{"compound": "AlAgTi", "space_group": "No. 74", "method": "r²SCAN", "lightness (L*)": 77, "a* (CIELAB colour)": 1, "CIE b*": 7, "CIE 1976 a,b chroma": 7}
{"compound": "VAlBO₅", "space_group": "No. 14", "method": "r2SCAN+U", "V/N [A^3/atom]": 10.6}